DFT results

| Formula | Symmetry | System | Method | Electronic DOS in a window of about ±0.4 eV centered on the Fermi energy [states/eV per atom] |
|---|---|---|---|---|
| NbSe₈TiW₂ | P6̄m2, No. 187 | - | HSE06 | 0.242 |
| Nb₂PZr | Cmcm, No. 63 | neutral zirconium-on-niobium antisite, supercell of 24 atoms | PBEsol | 0.605 |
| Ti3GeN | Cmcm | - | HSE06 | 0.385 |
| Mg2AgGeTe4 | I-42m | neutral Ag vacancy, 32-atom cell | PBEsol | 0.285 |